Task: estimate the hybrid DFT (HSE06) result for Ba2Ca2Au4As3P in No. 8.
Answer: cell volume V 585.3 Å³, number of formula units Z 2 and volume per atom 24.39 Å³

Task: estimate the DFT (PBEsol) result for AlB6As7 in R3.
Answer: unit cell volume (hexagonal axes) 621.4 Å³ and number of formula units Z 3

Q: What does hybrid DFT (HSE06) give for BaSrZr2O6 in No. 107?
A: The unit cell volume is 289.6 Å³ and the number of formula units Z is 2.

Task: estimate the DFT (PBEsol) result for Cs2PtI6 in Fm-3m.
Answer: cell volume V 1437 Å³ and number of atoms in the cell 36

Q: What does DFT (r2SCAN) give for actinium oxybromide in No. 129?
A: The cell volume is 141.0 Å³ and the number of atoms in the cell is 6.

Task: estimate the PET-OMat-S (machine-learned potential) result for TaWCN in No. 25.
Answer: conventional cell volume (Z = 1) 43.32 Å³

Q: What does r2SCAN+D3(BJ) give for trisilver phosphate in No. 164?
A: The unit cell volume is 216.7 Å³, the number of atoms in the cell is 16 and the volume per atom is 13.55 Å³.

Task: estimate the rVV10 result for C8H19AlCl2N2 in No. 4.
Answer: unit cell volume (Z = 2) 598.1 Å³ and volume per atom 9.345 Å³